CaAuP (P6₃/mmc, no. 194); DFT-r2SCAN; cell volume V 125.1 Å³; number of atoms in the cell 6; volume per atom 20.85 Å³
PtNi₂Al₄ (R3̄m, no. 166); DFT-r2SCAN; unit cell volume (hexagonal axes, Z = 3) 315.8 Å³; volume per atom 15.04 Å³
PdNiSi (P4/nmm); PET-OMat-S (machine-learned potential); volume of the unit cell (Z = 2) 77.07 Å³
Re₂SSe₃ (P3m1, no. 156); PBE+D3(BJ); cell volume V (6 atoms) 110.6 Å³; volume per atom 18.43 Å³
W₃Ge (Pm3̄n, no. 223); DFT-PBEsol; unit-cell volume (8 atoms) 121.0 Å³
In₂PAs (R3̄m, no. 166); DFT-r2SCAN; unit cell volume (hexagonal axes, 24 atoms) 658.6 Å³; volume per atom 27.44 Å³
HfOs (Pm3̄m, no. 221); rev-vdW-DF2; conventional cell volume 34.06 Å³; number of atoms in the cell 2; volume per atom 17.03 Å³
HoCu₄In (F4̄3m, no. 216); DFT-r2SCAN; cell volume V 365.0 Å³; number of formula units Z 4